compound & symmetry & case & functional & remark & result & measured \\
\hline
SrCrCoP2 & I-4m2 & - & DFT-r2SCAN & metallic, and in good metals electrons carry most of the heat & ratio of bulk modulus to shear modulus 1.52; longitudinal wave velocity 5.10 km s⁻¹; sound velocity v_T (shear mode) 3.02 km s⁻¹; mean acoustic wave velocity 3.35 km s⁻¹; Debye temperature (Θ_D) 383 K; glass limit of κ_lat 0.91 W/mK & - \\
AlSiTe & R-3m & +4.5% shear, axes [1-100] and [0001] & r²SCAN+rVV10 & - & avg. NN distance r_NN 2.495 angstrom; shortest Te nearest-neighbour distance 2.641 angstrom; largest Te–ligand distance in the first coordination shell 2.649 angstrom & - \\
CaMg₂In & F-43m & - & DFT-r2SCAN & - & reflectance at 450 nm 70 %; reflectance at 550 nm 70 %; reflectance at 633 nm 67 %; reflectance at 650 nm 67 % & - \\
Ti₂WB₂C₂ & R-3m & - & DFT-r2SCAN & - & net magnetic moment μ 0.00 Bohr magnetons per atom & - \\
BaGa₁₂Ge₄ & Im-3 & - & DFT-r2SCAN & - & interband contribution to ε_2 at 0.5 eV 126; interband contribution to ε_2 at 0.75 eV 100; interband contribution to ε_2 at 1 eV 73; interband contribution to ε_2 at 1.25 eV 57; interband contribution to ε_2 at 1.5 eV 44; interband contribution to ε_2 at 2 eV 27 & - \\
ordered GeSe₀.₇₅S₀.₂₅ & P-1 & substitutional fluorine impurity at the selenium site, lattice site 2i, frac. coords [0.3, 0.81, 0.85] & r²SCAN+rVV10 with HSE06 band edges & - & ZPL for capture of a valence-band hole (initial charge state -1) 0.78 eV; Franck-Condon shift d_FC for capture of a hole by a center of charge -1 0.20 eV; avg. phonon energy (h⁺ capture at q = -1) 17 meV; lower-bound estimate of the Huang–Rhys parameter S for hole trapping in charge state -1 11.4; classical barrier ΔE_b for non-radiative hole capture in the -1 charge state 0.43 eV; free-to-bound emission peak (radiative hole capture, initial q = -1) 0.58 eV & - \\
zincblende indium(III) nitride & - & - & HSE06 with spin–orbit coupling & - & density-of-states mass of conduction electrons 0.052 m_e; effective DOS N_c (T = 300 K) 3e+17 cm⁻³; hole mass 1.0 m_e; hole DOS mass m_dh 2.2 m_e; valence-band effective DOS at 300 K 8.3e+19 cm⁻³ & - \\
tetrarooseveltite (bismuth(III) arsenate) & - & at T = 300 K & DFT-r2SCAN & - & κ_L,a 2.9 W/mK; lattice thermal conductivity along the b axis 2.9 W/mK; lattice thermal conductivity along [001] 2.0 W/mK & - \\
Ba₅B₄TeO₁₄ & P4/mnc & - & DFT-r2SCAN & - & net magnetic moment μ 0.00 Bohr magnetons per atom & - \\
NpPuI6 & C2/c & - & r²SCAN+rVV10 & - & cohesion energy 3.56 eV atom⁻¹; volumetric mass density 5.73 g/cm3; formation energy with SOC -1.337 eV atom⁻¹ & - \\
Sc₆PdP₂Se₃ & C2/m & - & DFT-r2SCAN & - & L* 61; a* -1; colour coordinate b* -6; CIE 1976 a,b chroma 6 & - \\
La₃Al₂I₄ & P-3m1 & - & r²SCAN, for the best-conducting or the mean polarisation & above a zero of ε1 at 0.91 eV that is too damped to count & energy of the lowest-lying plasmon mode for the most conducting or the mean polarization 10.50 eV & - \\
ZnBeSe₂ & Pmn2₁ & p-type transport & r²SCAN with spin–orbit coupling & - & thermopower at 900 K for a doping level of 1e+18 cm⁻³ 622 μV/K; thermopower at 900 K for a doping level of 1e+19 cm⁻³ 425 μV/K; thermopower at 900 K for a doping level of 1e+20 cm⁻³ 238 μV/K; thermopower at 900 K for a doping level of 1e+21 cm⁻³ 100 μV/K & - \\
MgCu2SiS4 & Pmn21 & +0.75% biaxial strain in the (100) plane & DFT-r2SCAN & - & hole effective mass m_h* harmonically averaged over directions 0.941 m_e; energy difference ΔE with respect to the unstrained lattice 0.687 meV atom⁻¹; average in-plane stress (σ_xx + σ_yy)/2 (tensile > 0) 0.910 GPa & - \\
H₂₈N₂₇Si₄₅ glass (mass density 1.981 g cm⁻³) & - & - & r²SCAN+rVV10 & a learned potential made the glass & 300 K min. thermal conductivity (Cahill-Pohl) 1.2 W/mK; Cahill–Pohl κ_min(T → ∞) 1.4 W/mK; longitudinal sound velocity v_l 6.90 km s⁻¹; transverse speed of sound 4.05 km s⁻¹ & - \\
Rb₂PtSe₂ & Immm & +2.4% (100) biaxial strain & PET-OMat-S (machine-learned potential) & - & volume per atom 31.9 Å³/atom & - \\
C₂As₂F₁₂N₂Te₄ & P2₁/c & under 4 GPa & r²SCAN+D3(BJ) & - & volume per atom 15.8 Å³/atom & - \\
σ-nickel(II) pyrophosphate & - & - & r²SCAN+U & - & spin-spiral energy gain over the lowest collinear state 0.0 meV per magnetic atom; turn angle per unit length of the magnetic spiral 0 ° per nm; canting angle from collinear alignment of the spin spiral's closest spins that rotate relative to each other 0.00 deg & - \\
LaSi₂/AlN (000-1) & - & - & DFT-r2SCAN & - & interfacial energy γ 1.60 J m-2 & - \\
Al₂BP₂As & I-4m2 & +2% [100] uniaxial strain, lateral dimensions fixed & TASK & - & theoretical minimum direct band gap 1.272 eV & - \\
Ag₄SbTe & P4/mmm & - & DFT-r2SCAN & - & ρ × λ (worst axis) 52.6 ×10⁻¹⁶ Ω m² & - \\
BaPt₂ZnIn & I-4m2 & - & DFT-r2SCAN & - & incompressibility 85 GPa & - \\
Y3TiO6 & Ia-3 & - & r²SCAN+U & the magnetic order is undecided & maximum on-site magnetic moment 0.73 μ_B; μ_0M 0.08 T; min(E_non-FM) − E_FM 0.0 meV per magnetic atom & - \\
C₆H₄Ag₂AsNO₆ & P2₁ & - & r²SCAN+rVV10 & - & 4d orbital population per Ag atom (occupied states) 9.8; VBM-referenced center of mass of the occupied Ag 4d partial DOS -2.31 eV; 2p orbital population per C atom (occupied states) 2.7; VBM-referenced center of mass of the occupied C 2p partial DOS -5.97 eV; 4s orbital population per As atom (occupied states) 0.6; VBM-referenced center of mass of the occupied As 4s partial DOS -10.15 eV & - \\
Ba₂Zn₂In & Cmmm & - & DFT-r2SCAN & - & reflectance at 450 nm 55 %; reflectance at 550 nm 62 %; reflectance at 633 nm 61 %; reflectance at 650 nm 62 % & - \\
Pb3CdSSe3 & Imm2 & -0.5% biaxial strain in the (001) plane & rVV10 & - & lowest zone-center optical phonon frequency (negative if imaginary) 27.21 cm-1 & - \\
rubidium tellurate & C2/m & - & DFT-r2SCAN & - & ΔE_hull 0.0 meV atom⁻¹; cohesion energy 3.68 eV atom⁻¹; volumetric mass density 4.12 g/cm3; formation energy with SOC -1.507 eV atom⁻¹ & - \\
SmCo(SeO₃)₂Cl & P-1 & - & r²SCAN+U & 4f levels left out & ΔE_hull 0.0 meV atom⁻¹; volumetric mass density 4.87 g/cm3; total magnetic moment without the 4f contribution 0.00 μB per formula unit & - \\
Ca₃Fe₂N₄ & Imm2 & at T = 600 K & DFT-r2SCAN & - & median speed of the phonons responsible for heat conduction along the easiest heat-flow direction 2.7 km s⁻¹; median lifetime of the phonons responsible for heat conduction along the easiest heat-flow direction 1.6 ps & - \\
InGaAl₃As₅ & Imm2 & - & DFT-r2SCAN & - & a-axis lattice constant 4.069 angstrom; lattice constant b 4.073 angstrom; cell length c 28.83 angstrom; volumetric mass density 4.449 g/cm3; avg. NN distance r_NN 2.478 angstrom & - \\
inverse spinel zinc orthostannate & P4₁22 & - & DFT-r2SCAN & - & density-of-states mass of conduction electrons 0.24 m_e; effective DOS N_c (T = 300 K) 3e+18 cm⁻³; gap to the next-higher conduction band 2.93 eV; hole mass 3.4 m_e; hole DOS mass m_dh 11 m_e; valence-band effective DOS at 300 K 8.8e+20 cm⁻³ & - \\
vanadium(V) oxide & Pnma & - & Boltzmann equation in r²SCAN+rVV10 & - & ratio of coherence conductivity κ_c to total lattice thermal conductivity κ_L at 300 K (BTE with the r2SCAN functional) 10.28 %; κ_L anisotropy (max/min) at 300 K from the r²SCAN phonon BTE 4.58; smallest principal value of the lattice thermal conductivity tensor at 300 K from the Boltzmann transport equation with r²SCAN 1.62 W/mK; mean relative spectral width of the phonon modes at 300 K from Boltzmann transport theory at the r²SCAN level 2.56 %; isotropically averaged lattice contribution to the thermal conductivity at 300 K (vdW-corrected r2SCAN) 3.95 W/mK & V2O5 (Pmmn): thermal conductivity 4.4 W/(m K) (298 K) \\